DFT results

With MACE-MPA-0 (machine-learned potential), we obtain for GaAl$_{4}$BP$_{6}$ (Cm, No. 8) a cell volume of 464.6 Å³ and a number of atoms in the cell of 24.